Simulation summary

Formula  Symmetry  Case  Functional  Remark  Result  measured
Cs2NaAgF6  Fm-3m  -  r2SCAN  -  S_vib(50 K) 39 J/(mol K); S_vib(100 K) 115 J/(mol K); S_vib(200 K) 240 J/(mol K); S_vib(298 K) 328 J/(mol K); S_vib(600 K) 494 J/(mol K); S_vib(1000 K) 619 J/(mol K)  -
PdBe5  F-43m  -  r2SCAN  -  S_vib(50 K) 1.8 J/(mol K); S_vib(100 K) 12.6 J/(mol K); S_vib(200 K) 45.6 J/(mol K); S_vib(298 K) 81.0 J/(mol K); S_vib(600 K) 165.0 J/(mol K); S_vib(1000 K) 236.4 J/(mol K)  -
In4GaS6  Cc  -  r2SCAN+rVV10  -  energy above the ground-state hull 108 meV atom⁻¹; atomization energy per atom 3.56 eV per atom; N(EF) 0.14 per eV per atom; bare Sommerfeld coefficient 3.6 mJ/(mol K²); D_calc 4.30 g/cm^3  -
Zr6Au5In  Immm  -  r2SCAN  -  energy above the ground-state hull 65 meV atom⁻¹; atomization energy per atom 4.98 eV per atom; N(EF) 0.80 per eV per atom; bare Sommerfeld coefficient 22.6 mJ/(mol K²); D_calc 11.4 g/cm^3; SOC-corrected formation energy -0.540 eV per atom  -
Ta2Mn3Si  R-3m  -  PBEsol+DMFT  -  electronic specific-heat coefficient γ 51.564 mJ/(mol K²)  -
Sc6CS5  C2/m  -  r2SCAN  -  energy above the ground-state hull 0.0 meV atom⁻¹; atomization energy per atom 5.84 eV per atom; N(EF) 0.41 per eV per atom; bare Sommerfeld coefficient 11.6 mJ/(mol K²); D_calc 3.60 g/cm^3  -
Ca7Bi3O2  Cmmm  -  r2SCAN+rVV10  -  energy above the ground-state hull 114 meV atom⁻¹; atomization energy per atom 4.10 eV per atom; N(EF) 0.32 per eV per atom; bare Sommerfeld coefficient 9.0 mJ/(mol K²); D_calc 5.30 g/cm^3; SOC-corrected formation energy -1.675 eV per atom  -
HfRu2P2  I4/mmm  -  PBEsol+DMFT  -  electronic specific-heat coefficient γ 4.225 mJ/(mol K²)  -
rutile VO2  P42/mnm  -  PBEsol+DMFT  -  electronic specific-heat coefficient γ 17.748 mJ/(mol K²)  -
Cu6Sn5 with 2/12 of the Cu sublattice occupied by Pd  -  -  r2SCAN  -  relative formation volume -6.15 %; formation energy -0.1417 eV/atom; energy above competing phases 0.0010 eV/atom  -
CuAsSe4  C2/m  +1.8% shear strain between [100] and [010]  PBEsol+DMFT  -  electronic specific-heat coefficient γ 7.200 mJ/(mol K²)  -
LiTa3O8  C2/c  -  r2SCAN  -  constant-volume heat capacity (Cv, 50 K) 32 J/(mol K); constant-volume heat capacity (Cv, 100 K) 89 J/(mol K); constant-volume heat capacity (Cv, 200 K) 176 J/(mol K); constant-volume heat capacity (Cv, 298 K) 223 J/(mol K); constant-volume heat capacity (Cv, 600 K) 275 J/(mol K); constant-volume heat capacity (Cv, 1000 K) 290 J/(mol K)  -
melt-quenched amorphous Fe67Nb7Ti7B19 (at.%)  -  -  r2SCAN  a learned potential made the glass  vibrational entropy S_vib at 300 K 3.08 k_B per atom; ZPE 47.5 meV atom⁻¹  -
GaAsO4  Pna21  -  r2SCAN, harmonic  -  band-edge frequency ratio f_upper/f_lower of the first phononic bandgap calculated with r2SCAN (1 if no gap exists) 1.03; zero-point energy EZP from r2SCAN phonons 77.8 meV atom⁻¹; vibrational contribution to the entropy at 298 K using the r²SCAN functional 122.4 J/(mol K)  -
NbMn2Rh3  Cmmm  -  r2SCAN  -  energy above the ground-state hull 0.0 meV atom⁻¹; atomization energy per atom 5.38 eV per atom; N(EF) 0.46 per eV per atom; bare Sommerfeld coefficient 6.48 mJ/(mol K²); D_calc 9.54 g/cm^3  -
RuIr2  P-3m1  -  PBEsol  -  absolute entropy at 298.15 K 99.75 J/(mol K)  -
Mo2CoNi  I4/mmm  -  PBEsol+DMFT  -  electronic specific-heat coefficient γ 11.940 mJ/(mol K²)  -
V8N  P42/mnm  -  PBEsol+DMFT  -  electronic specific-heat coefficient γ 28.512 mJ/(mol K²)  -
IrCo2Ga  F-43m  -  PBEsol+DMFT  -  electronic specific-heat coefficient γ 74.00 mJ/(mol K²)  -
HfTaAl4  F-43m  -  r2SCAN  -  energy above the ground-state hull 58 meV atom⁻¹; atomization energy per atom 5.16 eV per atom; N(EF) 0.35 per eV per atom; bare Sommerfeld coefficient 4.98 mJ/(mol K²); D_calc 7.94 g/cm^3; SOC-corrected formation energy -0.375 eV per atom  -
hexagonal C40 TiSi2  -  -  r2SCAN  -  superconducting energy gap 0.019 meV; London length λL 45 nm; superconducting coherence length 4900 nm; phonon-enhanced Sommerfeld coefficient 3.7 mJ/(K² mol of formula units); spin-summed Fermi-level DOS 0.39 per eV per atom; unscreened plasma energy ħω_pl 5.0 eV  TiSi2 (Fddd): plasma energy 4.2 eV (optical); TiSi2 (face-centred orthorhombic, Fddd): Sommerfeld coefficient 3.36 mJ/(mol K²) (single crystal, low-temperature heat capacity)
W2RuAl  Cmmm  -  PBEsol+DMFT  -  electronic specific-heat coefficient γ 8.256 mJ/(mol K²)  -
ScIr2In  Fm-3m  -  r2SCAN  -  lowest optical phonon frequency at Γ (imaginary shown as negative) 137.2 cm^-1; average linear CTE at 300 K 8.294 10⁻⁶/K; Grüneisen parameter at 300 K 2.029; CP(T = 300 K) 96.12 J/(mol K); absolute entropy at 298.15 K 137.72 J/(mol K)  -
MgYNi2Bi2  P-3m1  -  PBEsol+DMFT  -  electronic specific-heat coefficient γ 7.716 mJ/(mol K²)  -